First-principles data

Task: estimate the hybrid DFT (HSE06) result for Zr at the Si position in amorphous Si40N40O20 (at.%) (remark: this method missed its lab check in oxides; a learned potential made the glass; often inside a band).
Answer: σ of the vertical level E − EV over sites, q = 0 → -1 0.33 eV